DFT results

| crystal | space group | case | functional | remark | result |
|---|---|---|---|---|---|
| a-Si$_{39}$Ge$_{25}$S$_{36}$ | - | - | r²SCAN+rVV10 | a learned potential made the glass | harmonic c$_{V}$ at 100 K 0.274 J/g·K; harmonic c$_{V}$ at 150 K 0.377 J/g·K; harmonic c$_{V}$ at 200 K 0.447 J/g·K; harmonic c$_{V}$ at 250 K 0.493 J/g·K; harmonic c$_{V}$ at 300 K 0.523 J/g·K; harmonic c$_{V}$ at 400 K 0.558 J/g·K |
| Ba$_{3}$Ca$_{3}$S$_{5}$ | Cm, monoclinic | 1/1 superlattice | DFT (PBEsol) | - | N(E) within ~0.4 eV of E$_{F}$ 0.419 states/eV per atom |